Computed values

BaPt2P4 (barium platinum phosphide) [Immm, No. 71] | rMS-RPBEl | unit cell volume (Z = 2) 277.4 Å³ | volume per atom 19.82 Å³
VRuSi [P-62m] | PBE | volume of the unit cell 123.1 Å³ | number of atoms in the cell 9
HoLuNb2C4 (holmium lutetium niobium carbide) [Imma, No. 74] | r2SCAN | unit cell volume (32 atoms) 409.6 Å³
LiYBr4 (lithium yttrium bromide) [C2/m, No. 12] | rVV10 | unit-cell volume (Z = 2) 351.2 Å³
intermetallic SrPd [Cmcm, No. 63] | r2SCAN | cell volume 217.1 Å³ | number of atoms in the cell 8
intermetallic Sc3Ag2Cu [P-3m1, No. 164] | HSE06 | cell volume V 232.1 Å³ | number of atoms in the cell 12
Mo2N [P-31m] | LDA | unit cell volume (Z = 3) 106.2 Å³
AsBi2SeTh2 [P4mm, No. 99] | PBEsol | unit-cell volume (6 atoms) 162.5 Å³
ordered InP0.8As0.2 [I-4, No. 82] | r2SCAN | volume of the unit cell 525.2 Å³ | number of atoms in the cell 20 | volume per atom 26.26 Å³
Br3Cs2I2In3 [C2/m, No. 12] | LDA | conventional cell volume 772.7 Å³ | number of formula units Z 2
LiGaTe2 [P-4m2] | r2SCAN | unit cell volume (Z = 1) 118.6 Å³
intermetallic MoNi3 [Pm-3n, No. 223] | PET-OMAD-S (machine-learned potential) | volume of the unit cell (Z = 2) 93.40 Å³
Sc5SbSe5 [Cm] | r2SCAN | volume of the conventional unit cell (Z = 2) 500.9 Å³
AsNi2PSe6 [Cm, No. 8] | rev-vdW-DF2 | cell volume 418.8 Å³ | number of atoms in the cell 20
Ca4GeSe5 [I4, No. 79] | r²SCAN+rVV10 | conventional cell volume (20 atoms) 508.2 Å³ | volume per atom 25.41 Å³
LuInN2 (lutetium indium nitride) [P4/mmm, No. 123] | r2SCAN | cell volume 52.63 Å³ | number of atoms in the cell 4 | volume per atom 13.16 Å³